Computed values

At the r2SCAN+rVV10 level, orthorhombic Sr₆Sb₃O [Cmc2₁, #36] shows an E_p,mid/E_p,max of the three principal plasma energies of 0.63, a solar absorptance of a flat surface of 75 %, a light transmittance τ_v of a layer of thickness 10 nm under daylight illumination of 55 %, a −ε′/ε″ (633 nm) of 0.00, a spectral reflectance at 633 nm of 27 % and a polarization-dependent reflectance difference (633 nm) of 3 points.

According to r²SCAN, B20 CoSi [P2₁3, #198] (remark: only rough, in a semimetal) has an E_p,mid/E_p,max of the three principal plasma energies of 1.

At the r²SCAN level, cubic La₃AlO [Pm3̄m, #221] shows an E_p,mid/E_p,max of the three principal plasma energies of 1, a solar absorptance of a flat surface of 40 %, a light transmittance τ_v of a layer of thickness 200 nm under daylight illumination of 0.00 %, a −ε′/ε″ (555 nm) of 0.42, a spectral reflectance at 555 nm of 59 % and a polarization-dependent reflectance difference (555 nm) of 0 points.

At the r²SCAN level, Pt2Al3Ge [Pnma] shows an E_p,mid/E_p,max of the three principal plasma energies of 0.87, a solar absorptance of a flat surface of 26 %, a light transmittance τ_v of a layer of thickness 10 nm under daylight illumination of 55 %, a −ε′/ε″ (800 nm) of 2.82, a spectral reflectance at 800 nm of 88 % and a polarization-dependent reflectance difference (800 nm) of 2 points.

According to r2SCAN+rVV10, Ba3La2Ge2S4 [R-3m] has an E_p,mid/E_p,max of the three principal plasma energies of 1, a solar absorptance of a flat surface of 65 %, a light transmittance τ_v of a layer of thickness 200 nm under daylight illumination of 0.00 %, a −ε′/ε″ (555 nm) of 0.00, a spectral reflectance at 555 nm of 23 % and a polarization-dependent reflectance difference (555 nm) of 7 points.

According to r²SCAN, rhombohedral FeCo₅Al₄ [R3̄m, #166] has an E_p,mid/E_p,max of the three principal plasma energies of 1, a solar absorptance of a flat surface of 43 %, a light transmittance τ_v of a layer of thickness 200 nm under daylight illumination of 0.00 %, a −ε′/ε″ (555 nm) of 0.00, a spectral reflectance at 555 nm of 55 % and a polarization-dependent reflectance difference (555 nm) of 5 points.

At the r²SCAN level, Y4In2O [I4/mmm] (remark: only rough, in a semimetal) shows an E_p,mid/E_p,max of the three principal plasma energies of 0.92.

According to r²SCAN, hexagonal Ca₂Cu₃Ga₆ [P6̄2m, #189] has an E_p,mid/E_p,max of the three principal plasma energies of 0.63, a solar absorptance of a flat surface of 34 %, a light transmittance τ_v of a layer of thickness 10 nm under daylight illumination of 24 %, a −ε′/ε″ (633 nm) of 0.44, a spectral reflectance at 633 nm of 64 % and a polarization-dependent reflectance difference (633 nm) of 1 points.